crystal	space group	system	theory	remark	E_form [eV]
Zr2NiAsP	P63/mmc	neutral Ni-on-As antisite, 30-atom cell, from the pure elements	r2SCAN+rVV10	-	3.08
tetragonal Ta6VFe	I4/mmm	neutral Vac_Fe center, 32-atom supercell, elemental reference states	MS1	doubtful: it includes the strain energy of another functional's geometry	3.32
Sc6RuP2	P31m	neutral Sc vacancy (12-fold site), 27-atom cell, from the pure elements	BEEF-vdW	doubtful: it includes the strain energy of another functional's geometry	1.41
triclinic Si6CGe5	P1	neutral V_Ge center (site 3 of 3), 36-atom supercell, elemental reference states	DFT-PBEsol	-	2.09
trigonal Cd2ZnSSe2	P3m1	neutral Cd_Zn center (next to 1 S and 3 Se), 36-atom supercell, elemental reference states	DFT-HSE06	doubtful: it includes the strain energy of another functional's geometry	0.21
tetragonal In3AlAs4	P-4m2	neutral In_i center, 32-atom supercell, elemental reference states	DFT-r2SCAN	doubtful	3.51
In4As3P	Pmm2	neutral In vacancy, site 1b at 0 0.5 0.02, In-rich	r2SCAN+rVV10	ends as As on In's site beside a vacancy of As	3.46
triclinic NaLa(SO4)2 (sodium lanthanum sulfate)	P-1	neutral V_La center, lanthanum chemical potential at its upper limit	DFT-r2SCAN	-	16.13